First-principles data

orthorhombic In2Ba2O5, (110) facet, top layer a half layer of In, then BaO, from the bulk band edges by hybrid DFT (HSE06) → surface ionization energy 4.36 eV
BaMg2(BO3)2 [P-1], (001) surface, ending in MgO over B, from the bulk band edges by hybrid DFT (HSE06) → surface ionization energy 6.40 eV
ZnCaO2 [Pna2_1], (010) facet, top layer O, then CaZn, O, O and CaZnO, from the bulk band edges by hybrid DFT (HSE06) → surface ionization energy 5.67 eV
MoErB4 [Pbam], (100) facet, top layer B (out of ErMoB), then B, ErMo (out of ErMoB) and B, from the bulk band edges by hybrid DFT (HSE06) (remark: 4f levels left out) → surface ionization energy 4.74 eV